Simulation summary

Formula & Space group & Theory & Result \\
\hline
Ir2SnPb3 & #224 & DFT-r2SCAN & volume of the unit cell 283.8 Å³; number of atoms in the cell 12 \\
Li2AgSn2 & #141 & DFT-r2SCAN & unit-cell volume 420.6 Å³; number of atoms in the cell 20; volume per atom 21.03 Å³ \\
Be4B & #129 & rVV10 & unit-cell volume 77.90 Å³; number of atoms in the cell 10; volume per atom 7.790 Å³ \\
LaBi2 & #139 & r2SCAN+rVV10 & unit cell volume (Z = 2) 222.1 Å³ \\
La2Pd & C2/m & BEEF-vdW & cell volume V 367.6 Å³; number of formula units Z 4 \\
ScBr3 & #221 & MACE-MPA-0 (machine-learned potential) & unit cell volume (Z = 1) 152.4 Å³ \\
ScGe & Cmcm & DFT-r2SCAN & volume of the unit cell (Z = 4) 152.4 Å³ \\
CaSn2Te3 & #71 & DFT-r2SCAN & volume of the conventional unit cell 392.4 Å³; number of formula units Z 2; volume per atom 32.70 Å³ \\
ZnO & #216 & DFT-PBE & volume of the unit cell (Z = 4) 99.19 Å³; volume per atom 12.40 Å³ \\
Ba3Pb2(BO3)3Cl & #20 & DFT-r2SCAN & conventional cell volume 1202 Å³; number of atoms in the cell 72 \\
W2MoGeSi5 & #8 & PET-OMat-S (machine-learned potential) & conventional cell volume (18 atoms) 250.6 Å³ \\
MgK2ZnH2F4 & I4/mmm & DFT-HSE06 & unit cell volume 268.9 Å³; number of atoms in the cell 20; volume per atom 13.44 Å³ \\
BaTiTe3 & P63/mmc & r2SCAN+rVV10 & unit cell volume (10 atoms) 318.2 Å³; volume per atom 31.82 Å³ \\
Cs6H4ClF & #12 & DFT-r2SCAN & unit cell volume (Z = 2) 797.6 Å³ \\
AlB3N4 & #44 & revPBE+D3 & unit cell volume (16 atoms) 152.9 Å³; volume per atom 9.556 Å³ \\
ordered In0.8Al0.2As & #8 & PET-MAD-S 1.6 (machine-learned potential) & unit cell volume 545.1 Å³; number of atoms in the cell 20 \\
Ta2P3Se8 & #55 & r2SCAN+rVV10 & unit cell volume 602.7 Å³; number of atoms in the cell 26 \\
ordered Al2Se0.5S2.5 & #1 & DFT-PBEsol & unit-cell volume (10 atoms) 219.8 Å³ \\
ordered Mg0.75Zn0.25O & #65 & SevenNet-l3i5 (machine-learned potential) & unit-cell volume (16 atoms) 156.7 Å³ \\
NaCl-type AgI & - & PBE+D4 & cell volume V 222.3 Å³; number of formula units Z 4 \\
Ti4MoBi2 & #140 & DFT-r2SCAN & unit cell volume 584.9 Å³; number of atoms in the cell 28 \\
RbAuO & #139 & optB88-vdW & cell volume 568.7 Å³; number of atoms in the cell 24 \\
Ti3Mo5 & #123 & PET-OMat-S (machine-learned potential) & conventional cell volume 126.7 Å³; number of formula units Z 1 \\
TaP & #109 & DFT-r2SCAN & unit cell volume (Z = 4) 125.9 Å³ \\